DFT results

At the PET-OMat-S (machine-learned potential) level, Na4ZrCO6 (C2) shows a unit-cell volume (Z = 2) of 353.3 Å³ and a volume per atom of 14.72 Å³.

At the MS0 level, Ge5Sb3 (Pm-3m, No. 221) shows a unit-cell volume of 180.9 Å³ and a number of atoms in the cell of 8.